Calculated properties

1. InIrRuTi (#216): r2SCAN meta-GGA real part of the relative permittivity at 633 nm 14, optical dielectric constant (imaginary part, 633 nm) 31
2. Mg3Ga2 (Immm): r2SCAN meta-GGA real part of the relative permittivity at 633 nm -2.0, optical dielectric constant (imaginary part, 633 nm) 39